Compound  Space group  Case  Theory  Remark  Result
RbScC2O6  R-3, rhombohedral  -  mBEEF  -  me* 1.30 mₑ
LiTlHPO3  C2  C on O's site, site 4c at 0.14 0.19 0.27, in equilibrium with the phases into which the crystal would decompose  r2SCAN+rVV10 with HSE06 band edges  -  formation energy (charge -2, Fermi level at VBM) 11.91 eV; formation energy (charge -3, Fermi level at VBM) 17.10 eV; formation energy (charge -4, Fermi level at VBM) 22.38 eV
caesium tetrafluorobromate  Immm, orthorhombic  -  DFT-r2SCAN  -  mean atoms-in-molecules (AIM) charge on Cs 0.95 e; mean atoms-in-molecules (AIM) charge on Br 1.51 e; mean atoms-in-molecules (AIM) charge on F -0.62 e
Sc2HfRh3  Cmmm  -  DFT-r2SCAN  -  hyperbolic window width 0.00 eV; mean imaginary part of the interband dielectric function from 800 to 2500 nm 21
TiVCo2  P4/mmm, tetragonal  -  DFT-r2SCAN  -  C_abs/V of a small sphere in water (400–700 nm) 6.9 μm²/μm³; C_abs/V of a small sphere in water (700–1350 nm) 4.5 μm²/μm³
Sr2Sn(Se4)(OH)6·6H2O  P-1, triclinic  -  HSE06 + SOC  -  undoped Seebeck coefficient at 900 K -644 uV/K
Tm2Ni3B6  Cmmm, orthorhombic  -  DFT-r2SCAN  metallic, and in good metals electrons carry most of the heat  bulk/shear modulus ratio 1.35; P-wave velocity VP 6.87 km s⁻¹; shear sound velocity 4.20 km s⁻¹; average elastic wave velocity vm 4.63 km s⁻¹; Debye temperature TD 637 K; κL,min 1.8 W/(m·K)
Ni4Rh  I4/m, tetragonal  -  DFT-r2SCAN  -  magnetisation μ0M 0.82 T; spin polarization ratio at the Fermi level -75 %